Simulation summary

When CsBePO4 (space group Pnma) is calculated with r2SCAN, the ratio of bulk modulus to shear modulus is 1.65, the longitudinal acoustic velocity is 5.82 km s⁻¹, the transverse sound velocity is 3.37 km s⁻¹, the average speed of sound is 3.74 km s⁻¹, the T_D is 460 K and the κ_ph,min is 1.2 W m⁻¹ K⁻¹.

When a zinc-site vacancy in BaZn(CO₃)F₂ (space group P6₃/m) is calculated with r²SCAN with HSE06 band edges, the ZPL energy for electron capture by the -1 charge state is 4.71 eV, the reorganization energy for electron capture by the q = -1 defect is 1.49 eV, the average phonon energy for electron capture in charge state -1 is 97 meV, the classical barrier for electron capture by multiphonon emission at a center of charge -1 is 1.73 eV, the E_em (radiative e⁻ capture, initial charge -1) is 3.22 eV and the PL FWHM (300 K, electron capture, initial charge -1) is 0.92 eV.

When Mg₃BiN (space group Pm3̄m) is calculated with r2SCAN, the ΔE_hull is 0.0 meV/atom, the cohesive energy E_c is 3.08 eV atom⁻¹, the calculated density is 5.79 g/cm3 and the E_form (SOC) is -0.618 eV atom⁻¹.

We ran r²SCAN + SOC on SrPt₄P₆ (space group C2/c) (remark: The undoped crystal's own electrons and holes change the coefficient by 10 μV/K or more up to 10¹⁸ per cm³ at 600 K and up to 10¹⁹ at 900 K, and the second set's often at heavier doping and lower temperature too. Those values, of which some even have their sign reversed, hang on the gap, and on giving electrons and holes the same relaxation time. r2SCAN usually makes a gap too narrow. HSE06 gives these bands a gap of 0.84 eV) and found that its undoped Seebeck coefficient at room temperature in the density-of-states scattering model is -793 μV/K, its undoped Seebeck coefficient at 600 K in the density-of-states scattering model is -442 μV/K and its undoped Seebeck coefficient at 900 K in the density-of-states scattering model is -308 μV/K.

We ran HSE06 on cadmium at the gallium position (next to 1 Ga and 3 Se) in a sheet of Ga₃TeSeS (1 of 18 replaced) (remark: doubtful: the result may owe much to the strain of another method's geometry) and found that its work function φ is 5.24 eV.

We ran r2SCAN on Zr₄AuGe (space group P4/mcc) and found that its volume is 20.7 Å³/atom.

When Li2SeO4·H2O (space group P21) is calculated with r2SCAN, the hole effective mass at 4 degrees from the direction perpendicular to the bc plane is 16 m₀, the hole mass along the b-axis is 27 m₀ and the m_h at 4° to [001] is 31 m₀.

When NbCoSi (space group F4̄3m) (uniaxial strain ∥ [111]: +4.5%) is calculated with HSE06, the calculated minimum direct energy gap is 1.673 eV.

When horváthite-(Y) (NaY(CO₃)F₂) is calculated with r2SCAN, the mean Bader atomic volume of sodium is 8.4 Å³, the mean Bader atomic volume of yttrium is 11.8 Å³, the mean Bader atomic volume of carbon is 3.4 Å³, the mean Bader atomic volume of oxygen is 15.9 Å³ and the mean Bader atomic volume of fluorine is 14.6 Å³.

We ran r2SCAN on Y₄GaCBi (space group Cmcm) and found that its maximum ρλ over the transport axes is 148 ×10⁻¹⁶ Ω m².

We ran r2SCAN on Mg5Rh6In (space group Immm) and found that its ε_1 at 633 nm is -4.6 and its Im(ε) at 633 nm is 13.

When Mg₂AlVO₆ (space group R3) is calculated with r2SCAN (remark: signs depend on the cell's orientation), the electro-optic tensor element r33 is 13.2 pm/V, the electro-optic tensor element r13 is 12.0 pm/V, the electro-optic tensor element r51 is 6.22 pm/V, the electro-optic tensor element r22 is 2.03 pm/V, the electro-optic tensor element r11 is 1.48 pm/V and the electro-optic tensor element r41 is -1.09 pm/V.

We ran r²SCAN + SOC on n-type carriers in KNaO (space group P4/nmm) and found that its thermopower S with 1e+18 carriers/cm³ at 900 K is -514 μV/K, its thermopower S with 1e+19 carriers/cm³ at 900 K is -318 μV/K and its thermopower S with 1e+20 carriers/cm³ at 900 K is -141 μV/K.

We ran HSE06+D3 on Cu₂InBSe₄ (space group I4̄) and found that its net magnetization is 0.00 μ_B/atom.

We ran r²SCAN+rVV10 on the (101̄2) SrAuP surface (space group P6₃/mmc) and found that its work function φ is 3.11 eV.

We ran r²SCAN+rVV10 on Pb2ZnCl6 (space group C2/c) and found that its occupied Cl 3p band center relative to the valence band maximum is -1.72 eV.

We ran r2SCAN on HfAgZn₁₄ (space group Amm2) and found that its Hf 5d projected DOS at the Fermi level (states/eV per Hf atom) is 0.96, its Ag 4d projected DOS at the Fermi level (states/eV per Ag atom) is 0.041 and its Zn 3d projected DOS at the Fermi level (states/eV per Zn atom) is 0.007.

When a neutral Ir-on-Ru antisite (site 4 of 5) in RuIr (space group Cm) (30-atom cell, Ir-rich) is calculated with PBEsol, the formation energy E_f is 0.00 eV.

We ran r2SCAN on the (010) surface of SrCaYRuO6 (space group Pc) (ending in O over O and Sr) and found that its Δz of surface O (positive away from the slab center) is -0.34 Å.

We ran r2SCAN on La8Co2Ru (space group C2/m) and found that its interband ε_2 at 0.5 eV is 82, its interband ε_2 at 0.75 eV is 57, its interband ε_2 at 1 eV is 46, its interband ε_2 at 1.25 eV is 37, its interband ε_2 at 1.5 eV is 29 and its interband ε_2 at 2 eV is 20.

We ran perturbation theory (r²SCAN) on ordered CdTe₀.₅Se₀.₂₅S₀.₂₅ (space group I4̄2m) and found that its electronic dielectric constant supplied to AMSET is 6.9.

We ran HSE06 on interstitial F next to interstitial F in wurtzite GaN (space group P63mc) (remark: the host may rearrange around F_i–F_i(+2); a lower state of F_i–F_i(+2) may be missing; F_i can rearrange into a lower defect) and found that its E_b (energy cost of separating the pair) for (Fᵢ–Fᵢ)²⁺ from Fᵢ¹⁺ + Fᵢ¹⁺ is 3.89 eV.

When ZrV₄W (space group F4̄3m) is calculated with optB88-vdW, the volume is 15.2 Å³/atom.

We ran r2SCAN on Ca₂Pd₃As (space group R3̄m) and found that its stiffness matrix element C11 is 156 GPa, its stiffness matrix element C12 is 64.5 GPa, its stiffness matrix element C13 is 66.5 GPa, its stiffness matrix element C33 is 153 GPa, its stiffness matrix element C44 is 20.8 GPa and its stiffness matrix element C14 is 1.9 GPa.